Simulation summary

We ran DFT (r2SCAN) on Ag at the Ni position (Ag_Ni) (site 2 of 2) in tetragonal Co3Ni4 [I4/mmm] (dopant: Ag, 25%) and found that its DOS within ~0.4 eV of E_F is 0.914 states/eV per atom, its spin polarization near the Fermi level is -70.27 %, its net spin magnetization integrated over the cell is 7.612 Bohr magnetons and its largest atomic spin magnetic moment is 2.006 Bohr magnetons.
We ran DFT (r2SCAN) on rhombohedral Pd2PtSr [R-3m] and found that its ε″ (interband, 3 eV) is 10 and its ε″ (interband, 5 eV) is 5.1.
We ran r2SCAN with HSE06 band edges on Li at the Ca position (Li_Ca) in trigonal BaCa2MgO8Si2 [P-3] (defect formation energy minimized over growth conditions) (remark: further charges may be stable) and found that its E_f(q = +1, E_F = E_VBM) is 2.63 eV, its E_f(q = 0, E_F = E_VBM) is 1.65 eV and its E_f(q = -1, E_F = E_VBM) is 3.10 eV.
When C10H12N2O8S2 [P-1] (at 0.5 GPa) is calculated with r2SCANh, the computed lowest direct band-gap energy E_dir is 4.918 eV.